Within r²SCAN+U, F6 Np1 Sn1 (space group Fm-3m) is found to have a magnetic moment of 0.00 μB/atom.

Within r2SCAN meta-GGA, Ag2 B1 Se4 Sr1 (space group I222) is found to have a bulk modulus of 56 GPa.